Hf4Ta2Zn3C3 (C2/c, monoclinic) by r2SCAN -> DOS(E_F) 0.34 per eV per atom
MnFeIr6 (P4/mmm, tetragonal) by r2SCAN -> net magnetization 0.09 μ_B/atom